Cu2GaAlS4 (I-4) | r2SCAN | calculated band gap: 1.73 eV
NASICON-type O12P3RbSn2, Sn interstitial | DD-RSH-CAM (remark: further charges may be stable) | transition level (2+/4+) above E_v: 2.53 eV | transition level (2+/4+) below E_c: 5.79 eV | transition level (0/2+) above E_v: 5.45 eV | transition level (0/2+) below E_c: 2.87 eV
Ti(CO3)2 (P21/c), electrons | r2SCAN + SOC | Seebeck coefficient at 600 K and a carrier concentration of 1e+18 cm⁻³: -591 uV/K | Seebeck coefficient at 600 K and a carrier concentration of 1e+19 cm⁻³: -393 uV/K | Seebeck coefficient at 600 K and a carrier concentration of 1e+20 cm⁻³: -205 uV/K | Seebeck coefficient at 600 K and a carrier concentration of 1e+21 cm⁻³: -75 uV/K
LiTa3O8 (C2/c), Mn on Li's site | r2SCAN with HSE06 band edges (remark: further charges may be stable) | number of unpaired electrons in the +5 charge state: 1 | number of unpaired electrons in the +3 charge state: 3 | number of unpaired electrons in the +2 charge state: 4 | number of unpaired electrons in the +1 charge state: 5
monoclinic CdCs2GeHg2Te6 (C2/c) | r2SCAN+rVV10 | formation enthalpy: -0.55 eV/atom
monoclinic CaCl5FeTl (C2/c) | HSE06 | calculated minimum direct band gap: 3.74 eV | calculated band gap with SOC: 3.67 eV
VN2F4 (P2/m) | r2SCAN+U+rVV10 | saturation magnetic polarisation J_s: 0.11 T
Sr2CuAsP (Pmmn) | HSE06 | calculated band gap: 0.00 eV
La4Ir3 (R-3m) | r2SCAN | resistivity–mean free path product along the worst axis: 31.6 ×10⁻¹⁶ Ω m²
orthorhombic LaPt10Sr (Pmmm) | r2SCAN | absorptive part of the interband relative permittivity at 0.5 eV: 77 | absorptive part of the interband relative permittivity at 0.75 eV: 46 | absorptive part of the interband relative permittivity at 1 eV: 49 | absorptive part of the interband relative permittivity at 1.25 eV: 38 | absorptive part of the interband relative permittivity at 1.5 eV: 30 | absorptive part of the interband relative permittivity at 2 eV: 24
NpBPO (Pmc21) | r2SCAN | maximum spin moment within an atomic sphere: 3.38 Bohr magnetons | energy of the lowest competing magnetic order relative to the lowest altermagnetic order: -63 meV per magnetic atom
tetragonal Cu4KS3 (P4/mmm) | r2SCAN | % change in a per 1% change in cell volume: 0.30 | per cent change in c-axis length for a unit-cell volume change of 1 per cent: 0.41